We ran PBEsol+DMFT at 600 K with a fixed double counting on Co2NiIn7 in I4/mmm (double counting: fixed, bands: pbesol, kelvin: 600) and found that its proportion of states on the magnetic ions at the poorer edge of the DMFT band gap, defined as 0 if the gap is absent or set by a broad band is 0.00 % and its electronic heat capacity coefficient by DMFT is 26 mJ/(mol K²).

We ran DFT-r2SCAN on perovskite calcium hafnium sulfide (CaHfS3) and found that its heat capacity at constant volume (50 K) is 30.5 J/(mol K), its heat capacity at constant volume (100 K) is 70.5 J/(mol K), its heat capacity at constant volume (200 K) is 104.0 J/(mol K), its heat capacity at constant volume (298 K) is 114.5 J/(mol K), its heat capacity at constant volume (600 K) is 122.0 J/(mol K) and its heat capacity at constant volume (1000 K) is 123.5 J/(mol K).